DFT results

We ran r2SCAN on PdPtZn3 (Cmcm) and found that its ρ × λ (worst axis) is 16.7 ×10⁻¹⁶ Ω m².
When a substitutional Fe impurity at the Si site in BaSiN₂ (Cmce) is calculated with HSE06, the (+1/+2) level relative to the valence band maximum is 0.03 eV, the (+1/+2) level's depth below the conduction band minimum is 4.09 eV, the (0/+1) level relative to the valence band maximum is 0.51 eV, the (0/+1) level's depth below the conduction band minimum is 3.61 eV, the (-1/0) level relative to the valence band maximum is 1.02 eV and the (-1/0) level's depth below the conduction band minimum is 3.10 eV.
We ran r2SCAN+U on Ag3Ni3PtO8 (C2/m) and found that its Fermi-level density of states is 0.23 per eV per atom.
When BaSrMgSbAs (Cmc21) is calculated with HSE06, the calculated energy band gap is 1.62 eV.
When gray As (R3̄m) (-3% axial strain along [112̄0] at fixed cross-section) is calculated with GAM, the calculated energy band gap is 0.00 eV. Experimentally, unstrained As (amorphous) has a band gap of 1.18 eV (300 K).
We ran r2SCAN+U on Y₆V₅SiO₂₄ (I4̄m2) (remark: the magnetic order is undecided) and found that its max. atomic moment is 0.18 μ_B, its magnetisation μ_0M is 0.02 T and its energetic preference for ferromagnetism over the lowest-lying alternative ordering is 0.0 meV per magnetic atom.
When CaZnP (C2/m) (+1% uniaxial strain along [010]) is calculated with HSE12s, the lowest zone-center optical phonon frequency (negative if imaginary) is 124.0 1/cm.
We ran LDA on MgHfBi (P4/nmm) (remark: doubtful: it includes the strain energy of another functional's geometry) and found that its formation energy per atom is -0.31 eV per atom.
We ran the study of a defect (r2SCAN, against HSE06's band edges) on the Ru interstitial in pyrochlore Lu₂Ge₂O₇ and found that its energy of formation of the defect with the Fermi energy at the gap centre, in the growth limit that favours it is 5.68 eV and its interstitial incorporation energy of ruthenium from its elemental phase, with the Fermi level at the centre of the band gap is 5.68 eV.
We ran LDA on Bi₂Te (P3̄m1) and found that its incompressibility is 45 GPa.
We ran PBEsol on K2CaZrSe4 (P2/m) and found that its electron effective mass m* is 0.50 m_e.
When Y₆AlS₅ (C2/m) is calculated with r2SCAN, the shortest Y–S bond length is 2.80 angstrom and the shortest Y–Al bond length is 2.82 angstrom.
We ran r2SCAN on TlRuV₂O₈ (C2/m) and found that its E above hull is 22 meV atom⁻¹, its cohesive energy is 5.27 eV per atom, its density is 4.63 g/cc and its ΔH_f (incl. SOC) is -1.879 eV per atom.
We ran r2SCAN+rVV10 shifted to the HSE06 gap on NaAgBrCl (P6̄m2) and found that its n(0) is 1.77, its electronic dielectric constant is 3.13, its n at 589 nm is 1.82, its optical birefringence (λ → ∞) is 0.024, its optical birefringence at 589 nm is 0.035 and its Abbe coefficient is 21.
When a substitutional W impurity at the Nb site in MgNb₂Ir₂ (P4/mbm) (sublattice concentration 1/12) is calculated with r2SCAN, the a is 7.669 angstrom, the cell parameter along the c axis is 2.929 angstrom, the average bond length at the dopant site (12 nearest neighbors) is 2.886 angstrom and the relative variation of the volume per atom is -0.426 %.
We ran r2SCAN+rVV10 on hexagonal Ta₅N₆(101̄0) deposited on orthorhombic antiperovskite Sr₃SiO(010) and found that its minimum interfacial distance is 1.87 angstrom and its interface dipole barrier is 1.70 eV.